## orthorhombic C3H7NO2Te (P212121)
MACE-MPA-0+D3(BJ) (machine-learned potential) results
remark: doubtful: it relaxed to a cell whose proportions differ from the given one's by over 8%
cell volume V (Z = 4): 597.3 Å³
volume per atom: 10.67 Å³

## orthorhombic WVHfSi6 (Fmm2)
r²SCAN results
cell volume V (36 atoms): 504.3 Å³

## Cu9ZnGa2 (P4/mmm)
DFT-LDA results
cell volume V (12 atoms): 138.7 Å³

## CaAg2SiO4 (P213)
HSE results
cell volume V: 441.6 Å³
number of formula units Z: 4

## monoclinic Zn2Ir2YLaCa2 (C2)
r²SCAN results
cell volume V: 759.2 Å³
number of atoms in the cell: 32
volume per atom: 23.72 Å³

## trigonal Ga2InAsSb2 (P3m1)
HSE results
cell volume V: 173.7 Å³
number of formula units Z: 1
volume per atom: 28.95 Å³

## hexagonal Cu4Zr3Si2 (P-62m)
GGA-PBE results
cell volume V: 140.8 Å³
number of atoms in the cell: 9

## Sr2GaNbO6 (I4/m)
PET-OMAD-S (machine-learned potential) results
cell volume V (Z = 2): 243.3 Å³

## hexagonal MnNiGe (P63/mmc)
GGA-PBE results
cell volume V (Z = 2): 76.00 Å³

## tetragonal Zn3YMg2 (P4/mmm)
r²SCAN results
cell volume V: 113.4 Å³
number of atoms in the cell: 6
volume per atom: 18.90 Å³

## rhombohedral BaLiCl3 (R-3c)
r²SCAN results
cell volume V (hexagonal axes): 714.0 Å³
number of atoms in the cell: 30

## Ti2GeC MAX phase (P63/mmc)
r²SCAN results
cell volume V (8 atoms): 106.4 Å³

## cubic Cr4BeCuSe8 (F-43m)
r²SCAN results
cell volume V (56 atoms): 1098 Å³
volume per atom: 19.60 Å³

## monoclinic Ga3AlIn2N6 (Pm)
GGA-PBEsol results
cell volume V (12 atoms): 149.3 Å³

## monoclinic barium triselenide (Pc)
r²SCANh+SOC results
remark: doubtful: it relaxed to a cell whose proportions differ from the given one's by over 8%
cell volume V: 260.7 Å³
number of atoms in the cell: 8

## Co2PtGa3 (P4/mmm)
r²SCAN results
cell volume V (6 atoms): 75.66 Å³
volume per atom: 12.61 Å³

## TiAl3-type Ga3Nb
PET-MAD-S 1.6 (machine-learned potential) results
cell volume V (8 atoms): 125.3 Å³
volume per atom: 15.66 Å³

## rhombohedral ordered In0.5Al0.5N (R3m)
GGA-PBE results
cell volume V (hexagonal axes): 158.8 Å³
number of atoms in the cell: 12

## orthorhombic Ti2HfN (Cmmm)
r²SCAN results
cell volume V (8 atoms): 118.6 Å³
volume per atom: 14.82 Å³

## rhombohedral In3ScCd2O8 (R-3m)
GGA-PBEsol results
cell volume V (hexagonal axes): 572.2 Å³
number of atoms in the cell: 42
volume per atom: 13.62 Å³

## Li2PbMnCl6 (R-3)
GGA-PBEsol results
cell volume V (hexagonal axes, Z = 3): 699.3 Å³

## BaIn3Sn (I4mm)
GGA-PBEsol results
cell volume V: 301.6 Å³
number of formula units Z: 2
volume per atom: 30.16 Å³

## trigonal calcium magnesium nitride (P-3m1)
PET-MAD-S 1.6 (machine-learned potential) results
cell volume V (5 atoms): 65.71 Å³

## HfZr3Pd2 (P4mm)
vdW-DF-cx results
cell volume V: 116.0 Å³
number of formula units Z: 1

## trigonal NbGeCSi (P3m1)
GGA-PBEsol results
cell volume V (Z = 1): 64.57 Å³

## cubic Ga3Mg (Pm-3m)
HSE results
cell volume V: 72.92 Å³
number of formula units Z: 1

## hexagonal ZnSnTe2 (P63mc)
optPBE-vdW results
cell volume V (8 atoms): 284.0 Å³

## rhombohedral InAg5 (R32)
r²SCAN results
cell volume V (hexagonal axes): 323.2 Å³
number of formula units Z: 3

## scheelite-type lead(II) tungstate
MS2 results
cell volume V (24 atoms): 358.1 Å³
volume per atom: 14.92 Å³

## AgAu2InBi2 (P-4m2)
TM results
cell volume V (Z = 1): 148.3 Å³
volume per atom: 24.71 Å³

## rhombohedral PtHf3S7Te (R3m)
HSE results
cell volume V (hexagonal axes, Z = 3): 844.8 Å³

## Li2Au (I4/mcm)
r²SCAN results
cell volume V: 214.2 Å³
number of atoms in the cell: 12
volume per atom: 17.85 Å³